First-principles data

With r²SCAN+D3(BJ), we obtain for a sheet of γ′-GaSe [R-3m] (2L) a cleavage energy of 0.27 J/m2.